Computed values

## crystalline NbZrC2 electrode on amorphous hafnium silicate, with 2 O/nm² at the interface
r2SCAN with HSE06 band edges results
remark: a learned potential made the glass; doubtful
p-type Schottky barrier height: 3.085 eV

## Sc3Sr on amorphous HfO2
r2SCAN with HSE06 band edges results
remark: a learned potential made the glass; doubtful
p-type Schottky barrier height: 4.651 eV

## Zn3Ru electrode on amorphous zirconia
r2SCAN with HSE06 band edges results
remark: a learned potential made the glass; doubtful
p-type Schottky barrier height: 4.158 eV

## amorphous Mg0.6Y0.4O1.03N0.11–gallium nitride interface
r2SCAN with hybrid band edges results
remark: a learned potential made the glass
band offset VBM(semiconductor) − VBM(insulator): 0.405 eV